- arsenolite (As4O6) (space group Fd-3m): r2SCAN meta-GGA cell volume 1412 Å³, number of atoms in the cell 80, volume per atom 17.65 Å³